r²SCAN gives Ag3 Ni3 Sn2 [Pmm2] a D(E) averaged from about 0.2 eV below to about 0.2 eV above EF of 0.565 states/eV per atom.